monoclinic As1 P1 Zn3 [P21/m]; r2SCAN shifted to the HSE06 gap; static refractive index n(0): 3.71; optical permittivity ε_opt: 13.7; refractive index n (λ = 589 nm): 4.14; double refraction at long wavelengths: 0.372; Δn at 589 nm: 0.812; direct optical absorption onset E_onset at 1 μm⁻¹: 0.47 eV